DFT results

triclinic C9H16CuN2O7 (P-1)
functional: r2SCAN+rVV10
mean Bader charge on nitrogen atoms: -1.23 e
mean Bader charge on hydrogen atoms: 0.34 e
mean Bader charge on copper atoms: 1.19 e
mean Bader charge on carbon atoms: 0.52 e
mean Bader charge on oxygen atoms: -1.26 e

monoclinic CsGeH (P21/m)
functional: r2SCAN+rVV10
mean Bader charge on cesium atoms: 0.72 e
mean Bader charge on germanium atoms: -0.24 e
mean Bader charge on hydrogen atoms: -0.48 e